Computed values

formula & symmetry & functional & result \\
\hline
BaZnO2 & Pna21 & DFT (r2SCAN) & cell volume 272.8 Å³; number of formula units Z 4; volume per atom 17.05 Å³ \\
In4As3Te & I-42m & DFT (r2SCAN) & cell volume (Z = 2) 505.1 Å³ \\
La7GaTi8Sb8O48 & P312 & DFT (PBEsol) & cell volume (72 atoms) 932.4 Å³; volume per atom 12.95 Å³ \\
ZnGa2Se4 & Fd-3m & vdW-DF & cell volume (56 atoms) 1395 Å³ \\
SnBr4 & P21/c & rev-vdW-DF2 & cell volume 728.7 Å³; number of formula units Z 4 \\
In5As3Sb2 & Cm & PBEsol+D3(BJ) & cell volume 604.2 Å³; number of formula units Z 2 \\
Zn2GeN2 & P1 & DFT (r2SCAN) & cell volume (80 atoms) 985.6 Å³ \\
InAl3P3As & Pmm2 & DFT (r2SCAN) & cell volume 178.2 Å³; number of formula units Z 1; volume per atom 22.27 Å³ \\
Ga4P2AsSb & Pmm2 & DFT (PBEsol) & cell volume 181.1 Å³; number of formula units Z 1; volume per atom 22.64 Å³ \\
As2Te2S & R-3m & r²SCAN+rVV10 & cell volume (hexagonal axes) 384.4 Å³; number of atoms in the cell 15 \\
Cs2SiTe3 & C2/m & DFT (PBE) & cell volume 1329 Å³; number of atoms in the cell 24 \\
AgGaSeS & P32 & DFT (PBE) & cell volume (Z = 3) 276.4 Å³ \\
Mo3Rh & Pm-3n & TM & cell volume (Z = 2) 121.6 Å³ \\
AuGaTe2 & I41/amd & SevenNet-l3i5 (machine-learned potential) & cell volume 400.5 Å³; number of atoms in the cell 16; volume per atom 25.03 Å³ \\
Al2GeS & I-42d & rev-vdW-DF2 & cell volume 354.6 Å³; number of formula units Z 4 \\
TiMoRu2 & P4/mmm & DFT (PBE) & cell volume (4 atoms) 58.93 Å³; volume per atom 14.73 Å³ \\